DFT results

formula, symmetry, theory, remark, result
ZrTiSe2H2Br2, No. 160, PET-OMat-S+D3(BJ) (machine-learned potential), -, volume of the unit cell (hexagonal axes) 419.7 Å³; number of atoms in the cell 24
Sn3STe2, No. 139, MACE-MPA-0 (machine-learned potential), -, conventional cell volume (Z = 2) 362.5 Å³; volume per atom 30.21 Å³
Li2VF4, No. 74, r²SCAN+U, -, unit cell volume (28 atoms) 296.5 Å³
Hg5SnSe4Te2, No. 25, r2SCAN meta-GGA, -, volume of the unit cell (Z = 1) 319.1 Å³
Mn5Au4Cu, No. 74, DFT (PBE), -, unit cell volume 635.6 Å³; number of atoms in the cell 40; volume per atom 15.89 Å³
alpha-tetrafluoromethane, -, BEEF-vdW, "doubtful: the pseudopotential, basis or grid may have caused an error", unit cell volume 263.6 Å³; number of atoms in the cell 20; volume per atom 13.18 Å³
Hf3PtSe8, No. 1, r²SCAN+D3(BJ), -, unit cell volume 583.8 Å³; number of atoms in the cell 24
Ni2·H2O, Pc, r²SCAN+rVV10, -, volume of the conventional unit cell 660.8 Å³; number of formula units Z 16
Cr2N (dichromium nitride), No. 136, r2SCAN meta-GGA, -, cell volume 57.82 Å³; number of formula units Z 2
BaSrRh4As4, P4/mmm, r2SCAN meta-GGA, -, unit cell volume (10 atoms) 206.2 Å³; volume per atom 20.62 Å³
TaN (tantalum mononitride), No. 186, r2SCAN meta-GGA, -, cell volume (Z = 2) 51.79 Å³
Ta10SiGe, C2/m, DFT (PBEsol), -, unit-cell volume 408.4 Å³; number of formula units Z 2
La4Ru12Rh3SbAs48, No. 148, r2SCAN meta-GGA, -, conventional cell volume (hexagonal axes) 3817 Å³; number of atoms in the cell 204; volume per atom 18.71 Å³
InAlN2, No. 156, TPSS, -, unit cell volume 52.60 Å³; number of formula units Z 1
In3GaP2Sb2, No. 160, HSE06 hybrid DFT, -, volume of the conventional unit cell (hexagonal axes) 688.1 Å³; number of formula units Z 3; volume per atom 28.67 Å³
Sc2TaN3O, No. 71, r2SCAN meta-GGA, -, unit-cell volume (Z = 2) 176.2 Å³
ScCu2InO4, No. 12, r2SCAN meta-GGA, -, unit cell volume 213.3 Å³; number of formula units Z 2; volume per atom 13.33 Å³
BiIn2Te2, No. 166, r²SCAN+rVV10, -, volume of the conventional unit cell (hexagonal axes) 1090 Å³; number of atoms in the cell 30
double perovskite Ca2AlNbO6, -, r2SCAN meta-GGA, -, volume of the conventional unit cell 221.2 Å³; number of formula units Z 2
InAlO2, No. 194, DFT (PBEsol), -, cell volume V 93.62 Å³; number of atoms in the cell 8
SiCl3, No. 148, optPBE-vdW, -, cell volume V (hexagonal axes) 705.3 Å³; number of atoms in the cell 24; volume per atom 29.39 Å³
alpha-germanium(IV) nitride, -, SevenNet-l3i5 (machine-learned potential), -, cell volume (Z = 4) 357.3 Å³; volume per atom 12.76 Å³
antifluorite lithium sulphide, -, SCAN, -, unit-cell volume (Z = 4) 185.0 Å³
S (sulphur), No. 14, r²SCAN+D3(BJ), -, unit cell volume 905.9 Å³; number of atoms in the cell 36